DFT results

Task: estimate the MACE-MPA-0 (machine-learned potential) result for Na3SbS4 (sodium thioantimonate) (I-43m).
Answer: unit cell volume 384.6 Å³ and number of formula units Z 2

Task: estimate the r2SCAN+rVV10 result for NiBi6Br (Cm).
Answer: unit cell volume (32 atoms) 1007 Å³

Q: What does DFT-r2SCAN give for La2IrO6 (P2_1/c)?
A: The unit cell volume (18 atoms) is 264.1 Å³.

Task: estimate the DFT-PBE result for Mn2IrCu (Pmmm).
Answer: unit cell volume (Z = 1) 52.46 Å³

Task: estimate the MACE-MPA-0 (machine-learned potential) result for BaPdF5 (Immm).
Answer: unit cell volume (Z = 2) 277.9 Å³

Q: What does DFT-r2SCAN give for Ga2NAs (P3m1)?
A: The unit cell volume (Z = 2) is 133.6 Å³ and the volume per atom is 16.70 Å³.

Q: What does DFT-PBE give for CrSeBr (chromium selenide bromide) (I4_1md)?
A: The unit cell volume (24 atoms) is 575.8 Å³.

Task: estimate the SevenNet-l3i5 (machine-learned potential) result for Rh3Ni5 (Cmmm).
Answer: unit cell volume 197.3 Å³, number of atoms in the cell 16 and volume per atom 12.33 Å³

Q: What does SevenNet-0 (machine-learned potential) give for MgCd2ZnS4 (R3m)?
A: The unit cell volume (hexagonal axes) is 572.2 Å³ and the number of atoms in the cell is 24.

Task: estimate the DFT-PBE result for Cu3Pt (Pm-3m).
Answer: unit cell volume 52.18 Å³, number of atoms in the cell 4 and volume per atom 13.04 Å³

Task: estimate the r2SCAN+rVV10 result for LiMgI3 (P-31m).
Answer: unit cell volume 339.0 Å³ and number of atoms in the cell 10

Task: estimate the DFT-r2SCAN result for Sr9La6Al6Tc4O35 (Immm).
Answer: unit cell volume (120 atoms) 1500 Å³